Calculated properties

According to DFT (r2SCAN), orthorhombic BaSrCu₄ (space group Immm) has a volume of 23 Å3/atom. According to hybrid DFT (HSE06), monoclinic GeSbCl (space group P2/m) has a calculated E_g (direct) of 1.31 eV, a calculated electronic band gap E_g with SOC included of 1.15 eV and a calculated minimum direct band gap with spin-orbit coupling of 1.27 eV. According to hybrid DFT (HSE06), orthorhombic AgZn₂GaS₄ (space group Pmn2₁) has a calculated electronic band gap of 2.9 eV. According to HSE06 with spin-orbit coupling, Rb2AgAs (space group Cmcm) has a calculated electronic band gap of 1.7 eV. According to r²SCAN+U, β-MnTe₂O₅ has a Mn-projected spin moment magnitude from a calculation with spin-orbit coupling of 4.25 μ_B. At the DFT (r2SCAN) level, hexagonal Hf₄GaC₂Te (space group P-6m2) shows a Fermi-level DOS including spin-orbit effects of 0.19 per eV per atom. According to DFT (r2SCAN), MnIrGe2 (space group P21) has a ΔH_f of -0.1 eV per atom. According to DFT (r2SCAN), orthorhombic La₃Pt₂Cu₂Ge₄ (space group Immm) has a Bader volume averaged over La sites of 22.4 Å3, a Bader volume averaged over Pt sites of 21.2 Å3, a Bader volume averaged over Cu sites of 18.6 Å3 and a Bader volume averaged over Ge sites of 20.6 Å3. According to hybrid DFT (HSE06), orthorhombic BeZn₃S₂Se₂ (space group Amm2) has a calculated electronic band gap of 3.1 eV. At the DFT (PBEsol) level, SnGe5Se5Te (space group P3m1) (at 1.5 GPa) shows a lowest optical phonon frequency at Γ (imaginary shown as negative) of 38.61 cm^-1. At the vdW-DF3-opt2 level, tetragonal CaCuTeF (space group P4/nmm) shows a lowest optical phonon frequency at Γ (imaginary shown as negative) of 37.77 cm^-1. According to rVV10, trigonal HfNbSe₃Te (space group P3m1) has a density of states within about 0.2 eV of the Fermi energy of 0.505 states/eV per atom, a Hill-averaged shear modulus G_H of 23.92 GPa, a Young's modulus (Voigt–Reuss–Hill average) of 59.08 GPa, a C11 of 107.6 GPa, a C12 of 24.23 GPa and a C13 of 12.91 GPa. According to DFT (r2SCAN), RbV2AsO8 (space group P-3) has a minimum vanadium–oxygen bond distance d_min of 1.61 Å, a minimum arsenic–oxygen bond distance d_min of 1.82 Å and a minimum rubidium–oxygen bond distance d_min of 3.05 Å. At the r²SCAN+SOC level, MgRuIn (space group Pmmm) shows a density of states within about 0.2 eV of the Fermi energy of 0.654 states/eV per atom. According to r²SCAN+rVV10 shifted to the HSE06 gap, triclinic C₁₆H₁₆F₃NO₄ (space group P-1) has a direct optical absorption onset E_onset at 1 μm⁻¹ of 3.62 eV, a calculated E_onset − E_g of 0.02 eV, a direct optical absorption onset E_onset at 10 μm⁻¹ of 4.50 eV, an optical absorption coefficient for vertical transitions at a wavelength of 589 nm of 0.00 per μm and an ideal solar cell efficiency for a 0.5 μm thick absorber with direct absorption only of 0.7 %. According to hybrid DFT (HSE06), the monoclinic SrCa₃IrO₆(010) surface (space group C2) (terminated by Ca₂O₂ over Ca, from the bulk band edges) has a surface ionization potential of 4.3 eV. According to DFT (r2SCAN), monoclinic KV₅Se₈ (space group Cm) has a stiffness coefficient c11 of 93.3 GPa, a stiffness coefficient c12 of 29.8 GPa, a stiffness coefficient c13 of 35.0 GPa, a stiffness coefficient c22 of 119 GPa, a stiffness coefficient c23 of 34.1 GPa and a stiffness coefficient c33 of 90.2 GPa. According to r²SCAN+SOC, electrons in ZrW2O8 (space group P-3m1) has a (S²σ/τ)_max at T = 300 K of 9.3 ×10¹⁰ W/(m K² s), a (S²σ/τ)_max at T = 600 K of 27 ×10¹⁰ W/(m K² s) and a (S²σ/τ)_max at T = 900 K of 45 ×10¹⁰ W/(m K² s). At the r²SCAN+SOC level, TlCr3O8 (space group C2/m) shows a magnetocrystalline anisotropy coefficient of 0.040 MJ/m³ and a MAE of 0.046 meV per magnetic atom. According to DFT (r2SCAN), tetragonal Hf₅C₄O (space group I4/m) has a ΔH_f of -1.5 eV per atom. At the hybrid DFT (HSE06) level, a vacancy of Ge next to a vacancy of O in α-quartz GeO2 (space group P3121) (remark: the host may rearrange around v_Ge–v_O(-4); v_Ge–v_O(-4) may not be converged; v_Ge–v_O can rearrange into a lower defect; v_Ge(-4) may not be converged; v_Ge can rearrange into a lower defect) shows a binding energy (v_{Ge}′′′′ + v_{O}× -> (v_{Ge}–v_{O})′′′′, energy cost of separating the pair) of 1.47 eV. According to r²SCAN+rVV10, rhombohedral MnNiSTe (space group R3m) has a volume of 20 Å3/atom. According to DFT (r2SCAN), rhombohedral Hf₅In₂C₃ (space group R-3m) has an incompressibility of 151 GPa. According to r²SCAN+rVV10, monoclinic C₁₅H₁₈O₅ (space group P2₁) has an electron effective mass along the b axis of 12 mₑ and an electron effective mass at 2° from [101] of 16 mₑ. According to DFT (r2SCAN), tetragonal Fe₃Pd₁₂Ga (space group P4/mmm) has an iron 3d density of states at the Fermi energy per eV per iron atom of 0.30, a palladium 4d density of states at the Fermi energy per eV per palladium atom of 0.49, a gallium 4s density of states at the Fermi energy per eV per gallium atom of 0.094 and a gallium 4p density of states at the Fermi energy per eV per gallium atom of 0.15. According to DFT (r2SCAN), Y4RhSb (space group P21/m) has a (ρλ)_max (worst transport axis) of 56.7 ×10⁻¹⁶ Ω m². At the DFT (r2SCAN) level, tetragonal Sc₂Pt₃Bi (space group P4/mmm) shows a calculated electronic band gap of 0.0 eV. According to DFT (r2SCAN), tetragonal Ba₂Zn₃In₄Ge (space group P-4m2) has a (ρλ)_max (worst transport axis) of 58.1 ×10⁻¹⁶ Ω m². According to optB88-vdW, orthorhombic Nb₃MoCo₂ (space group Fmm2) has a density of states within about 0.2 eV of the Fermi energy of 0.954 states/eV per atom. At the DFT (r2SCAN) level, Sc substituting for Hf in Hf4Co7Ge6 (space group Im-3m) (1 in 8) shows a density of states within about 0.4 eV of the Fermi energy of 0.438 states/eV per atom. According to DFT (r2SCAN), orthorhombic RbCu₂VS₄ (space group Ama2) (remark: signs depend on the cell's orientation) has a r33^ion of 0.42 pm/V, a r42^ion of -0.03 pm/V, a r23^ion of -0.45 pm/V, a r51^ion of -0.18 pm/V and a r13^ion of 0.79 pm/V. At the r²SCAN+U level, triclinic TlNiF₆ (space group P-1) shows a volume of 13 Å3/atom.